- La3Mg3Al8 (space group Immm): r²SCAN imaginary part of the interband dielectric function at 0.5 eV 65, imaginary part of the interband dielectric function at 0.75 eV 47, imaginary part of the interband dielectric function at 1 eV 41, imaginary part of the interband dielectric function at 1.25 eV 37, imaginary part of the interband dielectric function at 1.5 eV 32, imaginary part of the interband dielectric function at 2 eV 28
- RbCu(CO3)2 (space group R-3): r²SCAN me* 14.00 mₑ
- In4Se3S (space group P63mc), holes: r2SCAN + SOC (remark: The undoped crystal's own electrons and holes change the coefficient by 10 μV/K or more up to 10¹⁸ per cm³ at 900 K, and the second set's often at heavier doping and lower temperature too. Those values hang on the gap, and on giving electrons and holes the same relaxation time. r2SCAN usually makes a gap too narrow. HSE06 gives these bands a gap of 1.25 eV) Seebeck coefficient α for a doping density of 1e+18/cm³ at 600 K 542 μV K⁻¹, Seebeck coefficient α for a doping density of 1e+19/cm³ at 600 K 345 μV K⁻¹, Seebeck coefficient α for a doping density of 1e+20/cm³ at 600 K 152 μV K⁻¹
- MgZnMnF6 (10-10) (space group P-31c), terminated by ZnF2 (out of MgZnF4) over MgF2 (out of MgZnF4) and Mn2F4: r2SCAN+U displacement of surface fluorine atoms away from the middle of the slab 0.04 Å, displacement of surface zinc atoms away from the middle of the slab -0.23 Å
- TePI (space group P3m1): LDA (VWN) (remark: doubtful) me* 0.32 mₑ
- Ba3Al3As5 (space group R-3c): r2SCAN+rVV10 shifted to the HSE06 gap refractive index in the long-wavelength limit 2.87, high-frequency dielectric constant 8.21, index of refraction n for 589 nm light 3.44, birefringence in the long-wavelength limit 0.017, birefringence at a wavelength of 589 nm 0.007, direct optical absorption onset E_onset at 1 μm⁻¹ 2.05 eV
- MnCoSi4 (space group C2/m): r²SCAN mass density 5.04 g/cm³, decomposition energy (negative if stable) 23 meV per atom, cohesion energy 4.73 eV atom⁻¹
- ZrCoGe (space group Pnma): r²SCAN Zr 4d orbital occupancy per atom 3.1, occupied Zr 4d band center relative to the Fermi level -2.52 eV, Co 3d orbital occupancy per atom 7.9, occupied Co 3d band center relative to the Fermi level -2.25 eV, Ge 4s orbital occupancy per atom 1.3, occupied Ge 4s band center relative to the Fermi level -9.62 eV
- Ba2InO3F (space group P4/nmm), vacancy on the F sublattice: DD-RSH-CAM (remark: further charges may be stable) trap level Et − Ev (+1/0) 3.64 eV, donor ionization energy (+1/0) 1.46 eV, acceptor ionization energy (0/-1) 4.30 eV, trap depth Ec − Et (0/-1) 0.81 eV
- Y3IrPd2 (space group Cmmm): r²SCAN average Bader volume per Y atom 14.9 Å³, average Bader volume per Ir atom 28.7 Å³, average Bader volume per Pd atom 26.0 Å³
- Lu2W3O12 (space group Pbcn): HSE06 V/N 20.5 Å³ per atom
- MoCr4Ir (space group F-43m): r²SCAN volume-specific absorption cross-section σ_abs/V of a small sphere in H₂O (400–700 nm) 8.9 μm²/μm³, volume-specific absorption cross-section σ_abs/V of a small sphere in H₂O (700–1350 nm) 2.5 μm²/μm³
- Co3B2O6 (space group Pnnm), Al at the Co position (site 1 of 2), 1 out of 12: r²SCAN (remark: not the ground state) substitution energy E_sub -3.65 eV
- Ho2Te5O13 (space group P-1): r2SCAN+rVV10 formation energy from the elements -1.93 eV atom⁻¹
- shandite-type Ni3Sn2S2 (space group R-3m): Meep, on r2SCAN+rVV10 wire-grid polarisation extinction ratio for 248 nm light 30.5 dB, wire grid polarizer transmission (248 nm) 44 %
- Pb2CdSnSe4 (space group R3m), uniaxial ε_[0001] = +1.6%, ε⊥ = 0: MACE-MPA-0 (machine-learned potential) frequency of the lowest Γ-point optical mode (negative values denote imaginary frequencies) 27.58 cm-1
- InGa3Al3 (space group I4mm): r2SCAN, from the Fermi surface ⟨ħω_p⟩ 9.60 eV
- Ti2Mo (space group C2/m): r²SCAN ρλ along the worst axis 13.3 ×10⁻¹⁶ Ω m²
- Ba2Sr2Zn (space group I4/mmm): r²SCAN lattice parameter a 4.195 Å, c 27.77 Å
- PtGeSe (space group Pca21): r²SCAN (remark: signs depend on the cell's orientation) piezoelectric stress constant (e15) -0.22 C/m², piezoelectric stress constant (e24) 0.01 C/m², piezoelectric stress constant (e31) -0.25 C/m², piezoelectric stress constant (e32) 0.34 C/m², piezoelectric stress constant (e33) 0.04 C/m²
- GdNi12B6 (space group R-3m): r²SCAN net spin moment 0.00 μ_B/atom
- Sr3Th2PuN6 (space group C2/m): r2SCAN shifted to the HSE06 gap calculated offset of the absorption onset above the band gap 0.01 eV, direct optical absorption onset E_onset at 10 μm⁻¹ 2.25 eV, coefficient of direct absorption for 589 nm light 8.2 per μm, ideal solar cell efficiency for a 0.5 μm thick absorber with direct absorption only 32.4 %
- MgSnF6 (space group R-3): r²SCAN net spin moment 0.00 μ_B/atom
- HfTi2S6 (space group P-31m): r2SCAN+rVV10 formation energy from the elements -1.60 eV atom⁻¹
- YNi3Zn2 (space group P6/mmm): HSE06 frequency of the lowest Γ-point optical mode (negative values denote imaginary frequencies) -59.82 cm-1
- SrLa2SnO6 (space group R3): r²SCAN V/N 15.7 Å³ per atom
- Sr3CaMn2O8 (110) (space group P4mm), terminated by a half-occupied layer of O over Sr3CaMn2O4, from the bulk band edges: r2SCAN+U surface ionisation energy 5.89 eV
- Hg3SeTe2 (space group I-4m2), ε_[100] = -2.25%, uniaxial: BLYP frequency of the lowest Γ-point optical mode (negative values denote imaginary frequencies) 20.69 cm-1
- V4InC3 (space group P63/mmc): r²SCAN imaginary part of the interband dielectric function at 0.5 eV 27, imaginary part of the interband dielectric function at 0.75 eV 28, imaginary part of the interband dielectric function at 1 eV 35, imaginary part of the interband dielectric function at 1.25 eV 57, imaginary part of the interband dielectric function at 1.5 eV 37, imaginary part of the interband dielectric function at 2 eV 22
- Cr2Ni9Ge (space group P4/mmm): r²SCAN average net Bader charge per Cr atom 0.85 e, average net Bader charge per Ni atom -0.21 e, average net Bader charge per Ge atom 0.20 e
- PtO(PO4) (space group C2/c): HSE06 calculated band gap with SOC 0.00 eV
- Fe6PtPdMn2 (space group P4mm): PBEsol (remark: doubtful) net spin moment 1.15 μ_B/atom